r2SCAN+rVV10 run on InVTe2O8 [P21/c, no. 14] finished: E_vac − E_CBM (monolayer) = 3.94 eV, layer thickness between outermost atomic planes = 6.36 Å, interlayer spacing in the crystal = 7.26 Å, d_min (interlayer, atom to atom) = 2.67 Å
r2SCAN+rVV10 run on lead fluoride iodide [P4/nmm, no. 129] finished: E_vac − E_CBM (monolayer) = 4.13 eV, layer thickness between outermost atomic planes = 6.11 Å, layer strain upon isolation from the bulk = -0.9 %, interlayer spacing in the crystal = 8.91 Å, d_min (interlayer, atom to atom) = 4.19 Å
r2SCAN+U+rVV10 run on Mn(H2PO4)2·2H2O [P21/c] finished: E_vac − E_CBM (monolayer) = 1.17 eV, layer thickness between outermost atomic planes = 5.20 Å, interlayer spacing in the crystal = 4.34 Å, d_min (interlayer, atom to atom) = 1.63 Å